DFT results

Within BEEF-vdW, Ag4Ti2SeSTe4 [Cm] is found to have a cell volume V of 724.8 Å³, a number of formula units Z of 2 and a volume per atom of 30.20 Å³.
Within PBEsol, Sc4YN5 [I4/mmm] is found to have a cell volume V (Z = 2) of 237.5 Å³.
ordered ZnS0.5Se0.5 [R3m] was studied in Stillinger-Weber (force field), where its cell volume V (hexagonal axes, 12 atoms) equals 257.1 Å³ and its volume per atom equals 21.43 Å³.
Within r²SCAN, Co8CuIrAl10 [P2/m] is found to have a cell volume V of 233.1 Å³, a number of atoms in the cell of 20 and a volume per atom of 11.65 Å³.
Within r²SCAN, LaPtAl3 [I4mm] is found to have a cell volume V (10 atoms) of 204.1 Å³ and a volume per atom of 20.41 Å³.
MgPdIn [Pnma] was studied in r²SCAN, where its cell volume V equals 223.2 Å³, its number of atoms in the cell equals 12 and its volume per atom equals 18.60 Å³.
Within PBEsol, RbTlCl3 [Fm-3m] is found to have a cell volume V (Z = 8) of 1326 Å³.
Within HSE06, AuAgCl6 [R-3] is found to have a cell volume V (hexagonal axes) of 608.6 Å³, a number of atoms in the cell of 24 and a volume per atom of 25.36 Å³.
Within r²SCAN, IrSnTe4 [C2] is found to have a cell volume V (Z = 8) of 1357 Å³.
RaSiO3 [P212121] was studied in r²SCAN, where its cell volume V equals 341.2 Å³, its number of atoms in the cell equals 20 and its volume per atom equals 17.06 Å³.
Within PET-OMat-S (machine-learned potential), Ga2Al5Bi7 [R3m] is found to have a cell volume V (hexagonal axes) of 1415 Å³ and a number of formula units Z of 3.
ordered In0.5Ga0.5Se [R3m] was studied in r2SCAN+D3(BJ)-ATM, where its cell volume V (hexagonal axes) equals 325.1 Å³ and its number of atoms in the cell equals 12.